Calculated properties

Crystal & Symmetry & System & Method & Remark & Result \\
\hline
(213̄1)-oriented Y₆TeO₁₂ surface & R3̄ & - & r2SCAN+rVV10 & - & surface energy per unit area 1.36 J/m^2 \\
In₄Sb₃Se & I4̄2m & - & PBEsol+SOC & - & temperature coefficient of resistivity at 300 K 0.34 % per K; resistivity ρ at T = 77 K 12 μΩ·cm; resistivity of a 8 nm nanowire along the most favorable of the three axes at 300 K 84 μΩ·cm; electronic mean free path λ at T = 300 K weighted by contribution to the current 7.4 nm; Drude relaxation time at 300 K 11 fs; κe (Wiedemann–Franz, 300 K) 14 W m⁻¹ K⁻¹ \\
SrLaPt₈B₂ & P6/mmm & - & DFT-r2SCAN & - & unscreened intraband plasma energy 3.76 eV; smallest principal value of unscreened ħω_p 2.86 eV; lowest plasmon energy 10.47 eV; localized surface plasmon resonance quality factor −ε1/ε2 at 633 nm 0.15; solar energy absorption of an opaque layer 40 %; T_lum (film thickness 10 nm) 23 % \\
Ho₂Cu(SO₄)₂(TeO₃)₂ & P1̄ & - & r2SCAN+U & - & molecular-field ordering temperature without the contribution of the 4f moments 6.7 K; Weiss temperature neglecting the 4f magnetic moments -6.6 K; magnon band width 3.5 meV; largest spin-wave velocity 2.7 km s⁻¹; lowest magnon velocity 0.10 km s⁻¹ \\
(101)-oriented Ag₂InGaSe₄ surface & I4̄ & outermost layer Se, subsurface In, from the bulk band edges & r2SCAN+rVV10 & - & surface electron affinity χ 5.08 eV \\
TiPt₂Cu₂ & C2/m & - & DFT-r2SCAN & - & modulus of rigidity (G) 71.1 GPa; E 191 GPa; Poisson ratio (ν) 0.35; volumetric mass density 13.6 g/cm³; modulus of hydrostatic compression 207 GPa; A^U 1.1 \\
rutile GeO₂ & - & substitutional F on the O site & r2SCAN with HSE06 band edges & further charges may be stable & (1+/0) donor level above the valence band 3.71 eV; (1+/0) donor level below the conduction band 0.02 eV \\
Pd₂AsSe₃ & C2/m & - & DFT-r2SCAN & - & imaginary part of the dielectric constant due to interband transitions at 3 eV 12; imaginary part of the dielectric constant due to interband transitions at 5 eV 3.7 \\
Mg4HfGeO8 & F-43m & - & DFT-r2SCAN & - & average electron effective mass 0.37 m0 \\
Ho₂Ni₃B₆ & Cmmm & - & DFT-r2SCAN & - & modulus of rigidity (G) 150 GPa; E 360 GPa; Poisson ratio (ν) 0.20; volumetric mass density 8.34 g/cm³; modulus of hydrostatic compression 200 GPa; A^U 0.07 \\
ScPd₂Zn & I4/mmm & - & DFT-r2SCAN & - & ρ × λ (worst axis) 26.0 ×10⁻¹⁶ Ω m² \\
ZrIrGa & P6̄2m & - & DFT-r2SCAN & - & imaginary part of the dielectric constant due to interband transitions at 3 eV 18; imaginary part of the dielectric constant due to interband transitions at 5 eV 13 \\